Within r2SCAN, TlMo₃Se₃ (P6₃/m) is found to have an interband ε2 at 3 eV of 14 and an interband ε2 at 5 eV of 14.
MgZn2-type NdRe₂ was studied in r2SCAN, where its interband ε2 at 0.5 eV equals 103, its interband ε2 at 0.75 eV equals 95, its interband ε2 at 1 eV equals 65, its interband ε2 at 1.25 eV equals 49, its interband ε2 at 1.5 eV equals 40 and its interband ε2 at 2 eV equals 28.
Ca₃Mg (Pm3̄m) was studied in r2SCAN, where its interband ε2 at 3 eV equals 2.4 and its interband ε2 at 5 eV equals 3.6.
Co₂Ni (Cmcm) was studied in r2SCAN, where its interband ε2 at 0.5 eV equals 33, its interband ε2 at 0.75 eV equals 30, its interband ε2 at 1 eV equals 36, its interband ε2 at 1.25 eV equals 42, its interband ε2 at 1.5 eV equals 40 and its interband ε2 at 2 eV equals 33.
Ti₂Ni (I4/mcm) was studied in r2SCAN, where its interband ε2 at 3 eV equals 16 and its interband ε2 at 5 eV equals 7.1.
Within r2SCAN, CaPd2Zn (R-3m) is found to have an interband ε2 at 0.5 eV of 56, an interband ε2 at 0.75 eV of 24, an interband ε2 at 1 eV of 10, an interband ε2 at 1.25 eV of 5.4, an interband ε2 at 1.5 eV of 3.6 and an interband ε2 at 2 eV of 7.1.
Within r2SCAN, Ti₄Mn (I4/m) is found to have an interband ε2 at 3 eV of 22 and an interband ε2 at 5 eV of 8.1.
LaCoGa (P2₁/c) was studied in r2SCAN, where its interband ε2 at 3 eV equals 16 and its interband ε2 at 5 eV equals 8.1.
TiTa2B6 (P6/mmm) was studied in r2SCAN, where its interband ε2 at 3 eV equals 9.2 and its interband ε2 at 5 eV equals 9.4.
ZrNi₃Ga₂ (P6₃/mmc) was studied in r2SCAN, where its interband ε2 at 3 eV equals 14 and its interband ε2 at 5 eV equals 8.8.
Within r2SCAN, Nb₂NiAu (P4/mmm) is found to have an interband ε2 at 0.5 eV of 71, an interband ε2 at 0.75 eV of 45, an interband ε2 at 1 eV of 41, an interband ε2 at 1.25 eV of 37, an interband ε2 at 1.5 eV of 32 and an interband ε2 at 2 eV of 17.
Within r2SCAN, γ′-NbCo₃ is found to have an interband ε2 at 3 eV of 28 and an interband ε2 at 5 eV of 7.8.
Ca₂Ga₅Ge (Cmcm) was studied in r2SCAN, where its interband ε2 at 3 eV equals 20 and its interband ε2 at 5 eV equals 5.6.
Ca₂Au₅Al₂ (P4/mmm) was studied in r2SCAN, where its interband ε2 at 3 eV equals 6.8 and its interband ε2 at 5 eV equals 4.2.
BiCuIn₄Se₈ (R3m) was studied in r2SCAN+rVV10, where its interband ε2 at 0.5 eV equals 2.8, its interband ε2 at 0.75 eV equals 1.4, its interband ε2 at 1 eV equals 1.1, its interband ε2 at 1.25 eV equals 1.5, its interband ε2 at 1.5 eV equals 2.5 and its interband ε2 at 2 eV equals 5.3.
Within r2SCAN, TaNb₂In (P4/mmm) is found to have an interband ε2 at 3 eV of 18 and an interband ε2 at 5 eV of 14.